First-principles data

[r²SCAN + spin-orbit coupling] BaSrAuN (Cmcm) (remark: The undoped crystal's own electrons and holes change the coefficient by 10 μV/K or more up to 10¹⁹ per cm³ at 300 K, up to 10²⁰ at 600 K and up to 10²¹ at 900 K, and the second set's often at heavier doping and lower temperature too. Those values, of which some even have their sign reversed, hang on the gap, and on giving electrons and holes the same relaxation time. r2SCAN usually makes a gap too narrow): intrinsic Scc(300 K) = 172 uV/K, intrinsic Scc(600 K) = 63 uV/K
[r²SCAN + spin-orbit coupling] GeNb3S6 (P63/mcm) (remark: The undoped crystal's own electrons and holes change the coefficient by 10 μV/K or more up to 10²¹ per cm³ at 300 K, up to 10²¹ at 600 K and up to 10²¹ at 900 K, and the second set's often at heavier doping and lower temperature too. Those values hang on the overlap, and on giving electrons and holes the same relaxation time. r2SCAN can close a real gap. HSE06 gives these bands no gap): a-axis Seebeck coefficient αa (undoped, T = 300 K) = 13 uV/K, a-axis Seebeck coefficient αa (undoped, T = 600 K) = 25 uV/K, a-axis Seebeck coefficient αa (undoped, T = 900 K) = 35 uV/K, intrinsic Scc(300 K) = 29 uV/K, intrinsic Scc(600 K) = 69 uV/K, intrinsic Scc(900 K) = 109 uV/K
[r²SCAN + spin-orbit coupling] Al2CO (aluminium monoxycarbide) (R-3m) (remark: The undoped crystal's own electrons and holes change the coefficient by 10 μV/K or more up to 10¹⁸ per cm³ at 900 K, and the second set's often at heavier doping and lower temperature too. Those values hang on the gap, and on giving electrons and holes the same relaxation time. r2SCAN usually makes a gap too narrow. HSE06 gives these bands a gap of 1.76 eV): thermoelectric power of the undoped crystal at 900 K = -334 uV/K
[HSE06 + spin-orbit coupling] Cu2CdGeS4 (I-42m): a-axis Seebeck coefficient αa (undoped, T = 900 K) = -509 uV/K, intrinsic Scc(900 K) = -542 uV/K
[r²SCAN + spin-orbit coupling] Cu2BeSnTe4 (I-4) (remark: The undoped crystal's own electrons and holes change the coefficient by 10 μV/K or more up to 10¹⁸ per cm³ at 300 K, up to 10¹⁹ at 600 K and up to 10²⁰ at 900 K, and the second set's often at heavier doping and lower temperature too. Those values, of which some even have their sign reversed, hang on the gap, and on giving electrons and holes the same relaxation time. r2SCAN usually makes a gap too narrow. HSE06 gives these bands a gap of 0.57 eV): a-axis Seebeck coefficient αa (undoped, T = 300 K) = -87 uV/K, a-axis Seebeck coefficient αa (undoped, T = 600 K) = -65 uV/K, a-axis Seebeck coefficient αa (undoped, T = 900 K) = -45 uV/K, intrinsic Scc(300 K) = -73 uV/K, intrinsic Scc(600 K) = -26 uV/K, intrinsic Scc(900 K) = 11 uV/K
[r²SCAN + spin-orbit coupling] calcium-intercalated graphite (CaC6) (remark: The undoped crystal's own electrons and holes change the coefficient by 10 μV/K or more up to 10²¹ per cm³ at 300 K, up to 10²¹ at 600 K and up to 10²¹ at 900 K, and the second set's often at heavier doping and lower temperature too. Those values, of which some even have their sign reversed, hang on the overlap, and on giving electrons and holes the same relaxation time. r2SCAN can close a real gap. HSE06 gives these bands no gap): thermoelectric power of the undoped crystal at 300 K = -2 uV/K, thermoelectric power of the undoped crystal at 600 K = -3 uV/K, thermoelectric power of the undoped crystal at 900 K = -5 uV/K
[r²SCAN + spin-orbit coupling] In2Te3 (indium sesquitelluride) (Imm2) (remark: The undoped crystal's own electrons and holes change the coefficient by 10 μV/K or more up to 10¹⁸ per cm³ at 600 K and up to 10¹⁹ at 900 K, and the second set's often at heavier doping and lower temperature too. Those values, of which some even have their sign reversed, hang on the gap, and on giving electrons and holes the same relaxation time. r2SCAN usually makes a gap too narrow. HSE06 gives these bands a gap of 0.86 eV): intrinsic Scc(300 K) = -705 uV/K, intrinsic Scc(600 K) = -402 uV/K, intrinsic Scc(900 K) = -328 uV/K
[HSE06 + spin-orbit coupling] InAl2Sb3 (Cc): thermoelectric power of the undoped crystal along its lowest-resistivity direction at 900 K = -309 uV/K, Seebeck coefficient α without doping (second most conductive axis, T = 900 K) = -246 uV/K, intrinsic thermopower along the third most conductive direction at 900 K = -155 uV/K